Hf<sub>5</sub>S<sub>8</sub> (space group R-3m, no. 166) by r2SCAN meta-GGA -> percent change of axes for 1 percent of volume (a) 0.27, percent change of axes for 1 percent of volume (c) 0.46
Zn<sub>4</sub>MgS<sub>5</sub> (space group P3m1, no. 156), V<sub>Zn</sub> defect, 1b site (1/3, 2/3, 0.7) by HSE06 hybrid DFT -> transition level above valence band (-1/-2) 1.09 eV, transition level below conduction band (-1/-2) 2.36 eV
InNi<sub>2</sub>Zr<sub>2</sub>Sb (space group I-42d, no. 122) by HSE06 + spin-orbit coupling -> undoped conductivity over relaxation time (a, 300 K) 7.7e-05 ×10¹⁸ per Ω m s, undoped conductivity over relaxation time (a, 600 K) 0.064 ×10¹⁸ per Ω m s, undoped conductivity over relaxation time (a, 900 K) 0.75 ×10¹⁸ per Ω m s, undoped conductivity over relaxation time (c, 300 K) 6e-05 ×10¹⁸ per Ω m s, undoped conductivity over relaxation time (c, 600 K) 0.055 ×10¹⁸ per Ω m s, undoped conductivity over relaxation time (c, 900 K) 0.65 ×10¹⁸ per Ω m s
Cu<sub>2</sub>LuSi<sub>2</sub> (space group I4/mmm, no. 139) by r2SCAN meta-GGA -> nearest neighbours (Si–Si) 2.31 Å, nearest neighbours (Cu–Si) 2.35 Å, nearest neighbours (Lu–Si) 2.98 Å